Calculated properties

We ran DFT (r2SCAN) on Pt5Sn (space group P-1, No. 2) and found that its conventional cell volume is 95.82 Å³ and its number of formula units Z is 1.
We ran DFT (r2SCAN) on cubic Nb3Sn and found that its conventional cell volume is 149.2 Å³, its number of atoms in the cell is 8 and its volume per atom is 18.65 Å³.
When TiWMoCo (space group Imm2, No. 44) is calculated with DFT (r2SCAN), the conventional cell volume is 118.1 Å³ and the number of formula units Z is 2.
We ran r2SCAN+SOC on Sc4InGeC2 (space group P-6m2, No. 187) and found that its conventional cell volume is 140.8 Å³ and its number of formula units Z is 1.
We ran DFT (PBEsol) on CrWMo2O12 (space group P1, No. 1) and found that its conventional cell volume is 212.6 Å³, its number of atoms in the cell is 16 and its volume per atom is 13.29 Å³.
We ran DFT (r2SCAN) on Ho6Ni13Ga3 (space group R-3m, No. 166) and found that its conventional cell volume (hexagonal axes) is 1006 Å³ and its number of formula units Z is 3.
When TaCoNi2 (space group Amm2, No. 38) is calculated with DFT (r2SCAN), the conventional cell volume (Z = 4) is 189.9 Å³.
We ran DFT (r2SCAN) on Mn4Si (space group C2/m, No. 12) and found that its conventional cell volume (Z = 2) is 131.0 Å³.
When Cd6SeS5 (space group P31m) is calculated with PET-OMAD-S (machine-learned potential), the conventional cell volume (Z = 1) is 303.5 Å³ and the volume per atom is 25.29 Å³.
When CaAl2S4 (space group Fd-3m, No. 227) is calculated with WC, the conventional cell volume (56 atoms) is 1163 Å³.
We ran DFT (PBEsol) on CaZnS2 (space group Pmmn) and found that its conventional cell volume is 152.4 Å³, its number of atoms in the cell is 8 and its volume per atom is 19.05 Å³.
When Al (space group Pa-3, No. 205) is calculated with SCAN+rVV10, the conventional cell volume is 134.9 Å³ and the number of atoms in the cell is 8.
We ran LAK on Ni3HgC (space group Pm-3m, No. 221) and found that its conventional cell volume (Z = 1) is 60.01 Å³.
When Zr2RuAg (space group P4/mmm) is calculated with DFT (r2SCAN), the conventional cell volume (Z = 1) is 75.08 Å³.
When Cd3SnS4 (space group P4/mmm) is calculated with vdW-DF3-opt1, the conventional cell volume (Z = 1) is 166.9 Å³ and the volume per atom is 20.87 Å³.
We ran DFT (PBE) on LaTiTaO6 (space group C2, No. 5) and found that its conventional cell volume is 485.6 Å³, its number of atoms in the cell is 36 and its volume per atom is 13.49 Å³.
We ran DFT (r2SCAN) on CuAl2-type In2Cu (space group I4/mcm) and found that its conventional cell volume is 235.1 Å³ and its number of atoms in the cell is 12.
We ran PET-OMat-S (machine-learned potential) on Sc2Co3Al (space group R-3m, No. 166) and found that its conventional cell volume (hexagonal axes, Z = 3) is 256.9 Å³.
When ZrW2N4 (space group P-31m) is calculated with DFT (r2SCAN), the conventional cell volume (Z = 3) is 239.4 Å³.
When Li7N2Cl (space group R-3m, No. 166) is calculated with hybrid DFT (HSE06), the conventional cell volume (hexagonal axes) is 351.6 Å³, the number of atoms in the cell is 30 and the volume per atom is 11.72 Å³.
When BaPd2As2 (space group P4/mmm, No. 123) is calculated with PET-MAD-S 1.6 (machine-learned potential), the conventional cell volume is 111.0 Å³, the number of atoms in the cell is 5 and the volume per atom is 22.19 Å³.
We ran DFT (r2SCAN) on Li3Al2 (space group R-3m, No. 166) and found that its conventional cell volume (hexagonal axes, 15 atoms) is 240.9 Å³.
We ran DFT (r2SCAN) on HfNb2CN2 (space group P-3m1, No. 164) and found that its conventional cell volume (Z = 1) is 67.62 Å³.
We ran hybrid DFT (HSE06) on Ba3Sr2CdO6 (space group C2) and found that its conventional cell volume is 447.3 Å³ and its number of atoms in the cell is 24.
When zinc-blende GaN is calculated with r2SCAN+D4, the conventional cell volume (Z = 4) is 90.58 Å³.
We ran DFT (PBEsol) on LaPrCl6 (space group P-6) and found that its conventional cell volume (8 atoms) is 201.9 Å³.
When B2AsP (space group I-42d) is calculated with DFT (r2SCAN), the conventional cell volume is 201.9 Å³ and the number of formula units Z is 4.
We ran PET-MAD-S 1.6 (machine-learned potential) on Ge2Cd2S3Te (space group Cm, No. 8) and found that its conventional cell volume is 369.1 Å³ and its number of atoms in the cell is 16.
When P2O3 (space group Fd-3m, No. 227) is calculated with r2SCAN+D3(BJ), the conventional cell volume (80 atoms) is 1316 Å³.
We ran DFT (r2SCAN) on Cd3SnHgSe5 (space group R3m, No. 160) and found that its conventional cell volume (hexagonal axes) is 718.9 Å³, its number of atoms in the cell is 30 and its volume per atom is 23.96 Å³.
We ran PET-OMat-S (machine-learned potential) on Hf4Al2CN (space group P-3m1) and found that its conventional cell volume is 130.2 Å³ and its number of atoms in the cell is 8.
When Hf5ZrN5 (space group C2/m) is calculated with DFT (r2SCAN), the conventional cell volume (22 atoms) is 279.4 Å³ and the volume per atom is 12.70 Å³.